Computed values

tetragonal UCu₂Ge₂ (space group I4/mmm) was studied in r²SCAN, where its net magnetic moment equals 0.00 μB per formula unit.